Calculations on CaPdGa₂Al₄ (P4/mmm) with DFT (r2SCAN) yield a product of resistivity and electron mean free path along the least favourable axis of 19.9 ×10⁻¹⁶ Ω m². Calculations on monoclinic Cu₂SnS₃ (at 6 GPa) with DFT (PBEsol) yield a lowest optical phonon frequency at Γ (imaginary shown as negative) of 45.30 1/cm. Calculations on BaPd₂As₂ (P4/mmm) with DFT (r2SCAN) yield a lowest optical phonon frequency at Γ (imaginary shown as negative) of 74.67 1/cm, a phonon contribution to the basal-plane electrical resistivity at 300 K of 21.69 μΩ·cm, a 300 K lattice-scattering resistivity along c of 48.39 μΩ·cm, an electron-phonon coupling parameter of 0.422 and an electron mean free path (EMFP) at 300 K of 9.282 nm. With MACE-MPA-0 (machine-learned potential), we obtain for Zr8AgAuGa2 (P422) an average volume per atom of 21.1 Å³/atom. Calculations on V₂W₇ (P3̄m1) with DFT (r2SCAN) yield a product of resistivity and electron mean free path along the least favourable axis of 10.9 ×10⁻¹⁶ Ω m². Calculations on antisite sulfur on the gallium sublattice in hexagonal Ga₂S₃ (site 6a at 0.02 0.36 0.66) with r²SCAN with HSE06 band edges yield a number of unpaired spins in charge state +1 of 0.00, a number of unpaired spins in charge state 0 of 1, a number of unpaired spins in charge state -1 of 0.00, a number of unpaired spins in charge state -2 of 1 and a number of unpaired spins in charge state -3 of 0.00. Calculations on Ca2AlGaN2 (P4mm) with DFT (PBEsol) yield a formation energy from the elements of -0.86 eV per atom. Calculations on SrNiO₃ (P6₃mc) with r²SCAN+U+SOC yield an intrinsic Seebeck coefficient at 900 K with DOS scattering of 807 uV/K.